Computed values

r²SCAN+rVV10 run on CsTiPSe5 [P-1] finished: average QTAIM atomic volume of Cs = 37.1 Å^3, average QTAIM atomic volume of Ti = 9.9 Å^3, average QTAIM atomic volume of P = 15.0 Å^3, average QTAIM atomic volume of Se = 34.2 Å^3
r2SCAN run on Sr5InGe2 [I4/mcm] finished: magnitude of e²qQ/h at the Ge site = 51.7 MHz, max. NQR freq. (Ge) = 8.48 MHz